First-principles data

Q: What does SevenNet-0+D3(BJ) (machine-learned potential) give for BeS (space group P-3m1) (-3% biaxial strain in the (0001) plane, other dimensions held)?
A: The lowest optical phonon at the zone centre (negative if imaginary) is 167.4 cm⁻¹.

Q: What does r2SCAN+U give for KBe2MoF8 (space group R-3, No. 148)?
A: The hole mass (in the ab plane) is 24 m_e.

Task: estimate the r2SCAN and r2SCAN+rVV10 result for defect chalcopyrite HgAl2Te4 (remark: signs depend on the cell's orientation).
Answer: Pockels coefficient (r41) -6.42 pm/V, Pockels coefficient (r63) -5.43 pm/V, Pockels coefficient (r51) 0.92 pm/V and Pockels coefficient (r13) 0.68 pm/V

Task: estimate the HISS result for NbCoP (010) (space group Pnma, No. 62) (5.4 Å thick film).
Answer: theoretical band gap 0.00 eV